Computed values

Within HSE06+D3, MgS [P4/nmm] is found to have a volume of the unit cell of 81.54 Å³, a number of atoms in the cell of 4 and a volume per atom of 20.39 Å³. Within DFT (PBE), W2Co21B6 [Fm-3m] is found to have a volume of the unit cell (116 atoms) of 1139 Å³. IF3 [Cmc21] was studied in HSE06+D3(BJ) (remark: doubtful: the cell's symmetry or starting geometry may have kept it from a lower structure), where its volume of the unit cell (Z = 4) equals 289.6 Å³ and its volume per atom equals 18.10 Å³. Within DFT (PBEsol), AuCu5Sn6 [P-3m1] is found to have a volume of the unit cell (12 atoms) of 227.7 Å³.